DFT results

Compound, Space group, Method, Result
V₂Cr₄Al₃C₃, C2/c, r2SCAN, N_3d(E_F) of V in states/(eV·V atom) 1.34; N_3d(E_F) of Cr in states/(eV·Cr atom) 0.96; N_3p(E_F) of Al in states/(eV·Al atom) 0.094; N_2p(E_F) of C in states/(eV·C atom) 0.059
Ti₂Pd₄Pt, C2/m, r2SCAN, N_3d(E_F) of Ti in states/(eV·Ti atom) 0.74; N_4d(E_F) of Pd in states/(eV·Pd atom) 0.14; N_5d(E_F) of Pt in states/(eV·Pt atom) 0.22
Mg₂AgGa₅, I4/mmm, r2SCAN, N_4d(E_F) of Ag in states/(eV·Ag atom) 0.067; N_4s(E_F) of Ga in states/(eV·Ga atom) 0.13; N_4p(E_F) of Ga in states/(eV·Ga atom) 0.39
Ce₅Al, P6/mmm, r2SCAN, N_5d(E_F) of Ce in states/(eV·Ce atom) 0.57; N_4f(E_F) of Ce in states/(eV·Ce atom) 1.48; N_3p(E_F) of Al in states/(eV·Al atom) 0.14
YMgNi₁₇, R3m, r2SCAN, N_4d(E_F) of Y in states/(eV·Y atom) 0.21; N_3d(E_F) of Ni in states/(eV·Ni atom) 0.98
La₆MgCu₂, Immm, r2SCAN, N_5d(E_F) of La in states/(eV·La atom) 1.16; N_4f(E_F) of La in states/(eV·La atom) 0.12; N_3d(E_F) of Cu in states/(eV·Cu atom) 0.092
Mg₂NiSi₂, C2/m, r2SCAN, N_3d(E_F) of Ni in states/(eV·Ni atom) 0.37; N_3p(E_F) of Si in states/(eV·Si atom) 0.38
Fe₆GaGe, P4/mmm, r2SCAN, N_3d(E_F) of Fe in states/(eV·Fe atom) 0.56; N_4s(E_F) of Ga in states/(eV·Ga atom) 0.040; N_4p(E_F) of Ga in states/(eV·Ga atom) 0.22; N_4s(E_F) of Ge in states/(eV·Ge atom) 0.041; N_4p(E_F) of Ge in states/(eV·Ge atom) 0.25
EuTa₆O₁₆, Amm2, r2SCAN, N_5d(E_F) of Eu in states/(eV·Eu atom) 0.008; N_4f(E_F) of Eu in states/(eV·Eu atom) 3.93; N_5d(E_F) of Ta in states/(eV·Ta atom) 0.049; N_2p(E_F) of O in states/(eV·O atom) 0.003
SrNbO₃, R-3c, r2SCAN, N_4d(E_F) of Sr in states/(eV·Sr atom) 0.043; N_4d(E_F) of Nb in states/(eV·Nb atom) 1.01; N_2p(E_F) of O in states/(eV·O atom) 0.056
V₄N₃, I4/mmm, r2SCAN, N_3d(E_F) of V in states/(eV·V atom) 0.86; N_2p(E_F) of N in states/(eV·N atom) 0.095
TiFe₆Ga, P4/mmm, r2SCAN, N_3d(E_F) of Ti in states/(eV·Ti atom) 0.37; N_3d(E_F) of Fe in states/(eV·Fe atom) 0.40; N_4s(E_F) of Ga in states/(eV·Ga atom) 0.029; N_4p(E_F) of Ga in states/(eV·Ga atom) 0.26
Sc₅Zr₄Ag, P4/mmm, r2SCAN, N_3d(E_F) of Sc in states/(eV·Sc atom) 0.84; N_4d(E_F) of Zr in states/(eV·Zr atom) 1.03; N_4d(E_F) of Ag in states/(eV·Ag atom) 0.034
Cu2ZnNiTe4, I-42m, r²SCAN+rVV10, N_3d(E_F) of Cu in states/(eV·Cu atom) 0.32; N_3d(E_F) of Zn in states/(eV·Zn atom) 0.017; N_3d(E_F) of Ni in states/(eV·Ni atom) 1.17; N_5s(E_F) of Te in states/(eV·Te atom) 0.017; N_5p(E_F) of Te in states/(eV·Te atom) 0.74
V₆SiC₃, P2₁/m, r2SCAN, N_3d(E_F) of V in states/(eV·V atom) 0.82; N_3p(E_F) of Si in states/(eV·Si atom) 0.11; N_2p(E_F) of C in states/(eV·C atom) 0.066
Co₅ZnGa₄, P4/mmm, r2SCAN, N_3d(E_F) of Co in states/(eV·Co atom) 0.43; N_3d(E_F) of Zn in states/(eV·Zn atom) 0.020; N_4s(E_F) of Ga in states/(eV·Ga atom) 0.007; N_4p(E_F) of Ga in states/(eV·Ga atom) 0.083
Zr3Ti4, P63/m, r2SCAN, N_4d(E_F) of Zr in states/(eV·Zr atom) 0.68; N_3d(E_F) of Ti in states/(eV·Ti atom) 0.94
Zr₃Ru₂In, P4/mmm, r2SCAN, N_4d(E_F) of Zr in states/(eV·Zr atom) 0.52; N_4d(E_F) of Ru in states/(eV·Ru atom) 0.24; N_5s(E_F) of In in states/(eV·In atom) 0.017; N_5p(E_F) of In in states/(eV·In atom) 0.21
Sr7Sn3N2, Cmmm, r2SCAN, N_4d(E_F) of Sr in states/(eV·Sr atom) 0.069; N_5s(E_F) of Sn in states/(eV·Sn atom) 0.031; N_5p(E_F) of Sn in states/(eV·Sn atom) 0.25; N_2p(E_F) of N in states/(eV·N atom) 0.046
Hf₇Ni₃, P6₃mc, r2SCAN, N_5d(E_F) of Hf in states/(eV·Hf atom) 0.95; N_3d(E_F) of Ni in states/(eV·Ni atom) 0.36
Y₄GaSnN, Cmcm, r2SCAN, N_4d(E_F) of Y in states/(eV·Y atom) 0.14; N_4s(E_F) of Ga in states/(eV·Ga atom) 0.005; N_4p(E_F) of Ga in states/(eV·Ga atom) 0.079; N_5s(E_F) of Sn in states/(eV·Sn atom) 0.003; N_5p(E_F) of Sn in states/(eV·Sn atom) 0.027; N_2p(E_F) of N in states/(eV·N atom) 0.009
Co₂Ni₃Pt₄, C2/m, r2SCAN, N_3d(E_F) of Co in states/(eV·Co atom) 0.91; N_3d(E_F) of Ni in states/(eV·Ni atom) 0.83; N_5d(E_F) of Pt in states/(eV·Pt atom) 0.42
LiMgPtSb, F-43m, r2SCAN, N_5d(E_F) of Pt in states/(eV·Pt atom) 0.037; N_5s(E_F) of Sb in states/(eV·Sb atom) 0.048; N_5p(E_F) of Sb in states/(eV·Sb atom) 0.098
Ti₄Ni₃Pt₂, C2/m, r2SCAN, N_3d(E_F) of Ti in states/(eV·Ti atom) 1.19; N_3d(E_F) of Ni in states/(eV·Ni atom) 0.61; N_5d(E_F) of Pt in states/(eV·Pt atom) 0.29
ScAlSi, Pnma, r2SCAN, N_3d(E_F) of Sc in states/(eV·Sc atom) 0.48; N_3p(E_F) of Al in states/(eV·Al atom) 0.14; N_3p(E_F) of Si in states/(eV·Si atom) 0.13
C15 NaPt₂, -, r2SCAN, N_5d(E_F) of Pt in states/(eV·Pt atom) 0.44
MgIn₄Sn₄, I4/mmm, r2SCAN, N_5s(E_F) of In in states/(eV·In atom) 0.14; N_5p(E_F) of In in states/(eV·In atom) 0.26; N_5s(E_F) of Sn in states/(eV·Sn atom) 0.085; N_5p(E_F) of Sn in states/(eV·Sn atom) 0.45
La₂GaAl, P4/mmm, r2SCAN, N_5d(E_F) of La in states/(eV·La atom) 0.40; N_4f(E_F) of La in states/(eV·La atom) 0.055; N_4s(E_F) of Ga in states/(eV·Ga atom) 0.034; N_4p(E_F) of Ga in states/(eV·Ga atom) 0.19; N_3p(E_F) of Al in states/(eV·Al atom) 0.18
NiCo₁₆FeS₁₆, P4/mmm, r2SCAN, N_3d(E_F) of Ni in states/(eV·Ni atom) 0.24; N_3d(E_F) of Co in states/(eV·Co atom) 0.47; N_3d(E_F) of Fe in states/(eV·Fe atom) 0.096; N_3p(E_F) of S in states/(eV·S atom) 0.10
Rh₂ZnSn₂, P4/mbm, r2SCAN, N_4d(E_F) of Rh in states/(eV·Rh atom) 0.30; N_3d(E_F) of Zn in states/(eV·Zn atom) 0.004; N_5s(E_F) of Sn in states/(eV·Sn atom) 0.033; N_5p(E_F) of Sn in states/(eV·Sn atom) 0.23
Zr₇Zn, Fm-3m, r2SCAN, N_4d(E_F) of Zr in states/(eV·Zr atom) 1.45; N_3d(E_F) of Zn in states/(eV·Zn atom) 0.016
Ti₈Nb₂Ir, C2/m, r2SCAN, N_3d(E_F) of Ti in states/(eV·Ti atom) 1.03; N_4d(E_F) of Nb in states/(eV·Nb atom) 0.74; N_5d(E_F) of Ir in states/(eV·Ir atom) 0.15